Simulation summary

r2SCAN run on Sr2LaPt4Ga3 in P-4m2 finished: unit cell volume (Z = 1) = 221.3 Å³, volume per atom = 22.13 Å³
r2SCAN run on YSi4 in P-3m1, #164 finished: unit cell volume (5 atoms) = 103.3 Å³
r2SCAN run on LaNiRu2Ga4 in R-3m, #166 finished: cell volume (hexagonal axes, Z = 3) = 406.1 Å³
HSE06 run on SrPb3Ti4O12 in I4mm, #107 finished: unit cell volume (40 atoms) = 539.2 Å³
HSE06 run on mercuric silicofluoride in R-3, #148 finished: volume of the unit cell (hexagonal axes, 24 atoms) = 324.5 Å³
PBE run on zinc blende ZnS in F-43m, #216 finished: volume of the unit cell = 161.2 Å³, number of atoms in the cell = 8
PET-OMAD-S (machine-learned potential) run on Sc5Al3C in P63/mcm finished: unit cell volume (18 atoms) = 343.5 Å³, volume per atom = 19.08 Å³
r2SCAN+rVV10 run on Rb2HgSe2 in Pbam, #55 finished: cell volume (Z = 2) = 355.2 Å³